DFT results

r2SCAN gives Y4Al4O11 (P1) (remark: signs depend on the cell's orientation) a piezoelectric strain tensor component d31 of -0.2 pC/N, a piezoelectric strain tensor component d32 of -0.4 pC/N, a piezoelectric strain tensor component d33 of 0.2 pC/N, a piezoelectric strain tensor component d34 of -0.2 pC/N, a piezoelectric strain tensor component d35 of 0.1 pC/N and a piezoelectric strain tensor component d36 of -0.7 pC/N.
r2SCAN gives Al5As3Se3 (Pmm2) (remark: signs depend on the cell's orientation) a piezoelectric strain tensor component d15 of -3.0 pC/N, a piezoelectric strain tensor component d24 of -5.2 pC/N, a piezoelectric strain tensor component d31 of -0.5 pC/N, a piezoelectric strain tensor component d32 of -0.5 pC/N and a piezoelectric strain tensor component d33 of 0.4 pC/N.
r2SCAN+rVV10 and r2SCAN gives SeTe (P1) (remark: signs depend on the cell's orientation) a piezoelectric strain tensor component d31 of 5.9 pC/N, a piezoelectric strain tensor component d32 of -7.1 pC/N, a piezoelectric strain tensor component d33 of 0.5 pC/N, a piezoelectric strain tensor component d34 of 3.9 pC/N, a piezoelectric strain tensor component d35 of -2.0 pC/N and a piezoelectric strain tensor component d36 of -14.8 pC/N.
r2SCAN gives BGa7N8 (Cm) (remark: signs depend on the cell's orientation) a piezoelectric strain tensor component d11 of -1.9 pC/N, a piezoelectric strain tensor component d12 of 0.9 pC/N, a piezoelectric strain tensor component d13 of 1.0 pC/N, a piezoelectric strain tensor component d15 of 0.1 pC/N, a piezoelectric strain tensor component d24 of 3.1 pC/N and a piezoelectric strain tensor component d26 of 0.7 pC/N.